Calculations on Y2CoNi4Ge3 in P-4m2 with r²SCAN+rVV10 yield a density of states within about 0.4 eV of the Fermi energy of 0.603 states/eV per atom, a spin polarization P close to the Fermi level of -18.29 % and a maximum atom-resolved spin moment of 1.986 μB.
Calculations on Sc2Fe17 in R-3m (in the unit cell of Y2Fe17) with HSE06 yield a density of states within about 0.4 eV of the Fermi energy of 0.354 states/eV per atom, a spin polarization P close to the Fermi level of -40.17 % and a maximum atom-resolved spin moment of 3.058 μB.
Calculations on CaIrInGa2Al in Pmma with HISS yield a density of states within about 0.4 eV of the Fermi energy of 0.212 states/eV per atom.
With LDA, we obtain for WO2 in Pbcn a density of states within about 0.4 eV of the Fermi energy of 0.316 states/eV per atom.
Calculations on the point defect V_Mg^{0} (site 7 of 7) in Mg14GaSn in Amm2 (32-atom simulation cell) with r2SCAN yield a density of states within about 0.4 eV of the Fermi energy of 0.358 states/eV per atom.
Calculations on VCrB in Ima2 with LAK yield a density of states within about 0.4 eV of the Fermi energy of 0.585 states/eV per atom.
With PBEsol, we obtain for TiCrMo2C2N2 in P-3m1 ((2,2) superlattice) a density of states within about 0.4 eV of the Fermi energy of 0.461 states/eV per atom, a spin polarization P close to the Fermi level of -1.33 % and a maximum atom-resolved spin moment of 0.385 μB.
Calculations on the point defect Sc_Ti in ZrTiIr2Co2Zn2 in P-4m2 (site fraction 1/4) with LDA (remark: doubtful: the average over energy may be far from the value at the Fermi level itself, and can even change the other way) yield a density of states within about 0.4 eV of the Fermi energy of 0.425 states/eV per atom.
With r2SCAN, we obtain for Ca2Pt3Zn in R-3m a density of states within about 0.4 eV of the Fermi energy of 0.341 states/eV per atom.
With LDA, we obtain for the point defect W_V in Cd2InVAs4 in I-4 (site fraction 1/4) a density of states within about 0.4 eV of the Fermi energy of 0.280 states/eV per atom.
With WC, we obtain for ScTiGe in P4/nmm a density of states within about 0.4 eV of the Fermi energy of 0.896 states/eV per atom.
Calculations on Be12Nb17V in P4/m with r²SCAN+SOC yield a density of states within about 0.4 eV of the Fermi energy of 0.911 states/eV per atom.
Calculations on Mg4Sb2N in I4/mmm with r²SCAN+D4 yield a density of states within about 0.4 eV of the Fermi energy of 0.375 states/eV per atom.
Calculations on Hf5AgSn3 in P63/mcm with r²SCAN-L yield a density of states within about 0.4 eV of the Fermi energy of 0.683 states/eV per atom.
With HSE06, we obtain for the point defect Au_Si (site 2 of 3) in Fe11Si5 in Pm-3m (site fraction 1/10) a density of states within about 0.4 eV of the Fermi energy of 0.342 states/eV per atom, a spin polarization P close to the Fermi level of -31.56 %, a total spin magnetic moment of the cell of 57.19 μB and a maximum atom-resolved spin moment of 3.116 μB.
Calculations on the point defect V_Au^{0} (next to 11 Au and 1 Ti) in TiAu8 in I4/mmm (27-atom simulation cell) with HSE06 yield a density of states within about 0.4 eV of the Fermi energy of 0.491 states/eV per atom.
Calculations on VGeS4 in I41md with HSE06 yield a density of states within about 0.4 eV of the Fermi energy of 0.317 states/eV per atom.
With v2-sregTM, we obtain for LiPdCu6 in P4/mmm ((1,1) superlattice) a density of states within about 0.4 eV of the Fermi energy of 0.277 states/eV per atom.
With TM, we obtain for ordered Sn0.5Ge0.4375Si0.0625 in P3m1 a density of states within about 0.4 eV of the Fermi energy of 0.145 states/eV per atom.
Calculations on NiPtSi in P4/nmm with LDA yield a density of states within about 0.4 eV of the Fermi energy of 0.159 states/eV per atom.
Calculations on TaPtTe5 in Cmcm with rVV10 yield a density of states within about 0.4 eV of the Fermi energy of 0.317 states/eV per atom.
Calculations on the point defect N_S (site 1 of 4) in WMo2SnS8 in P-6m2 (site fraction 1/24) with rVV10 yield a density of states within about 0.4 eV of the Fermi energy of 0.135 states/eV per atom.
Calculations on N substituting for O (next to 5 Hf and 1 Zr) in Hf3ZrO in P1 (1 in 6) with PBEsol yield a density of states within about 0.4 eV of the Fermi energy of 0.635 states/eV per atom.
Calculations on Ba2CoB2O6 in R-3m ((0001)-plane biaxial strain: +2.4%) with LDA (remark: doubtful: the average over energy may be far from the value at the Fermi level itself, and can even change the other way) yield a density of states within about 0.4 eV of the Fermi energy of 0.347 states/eV per atom.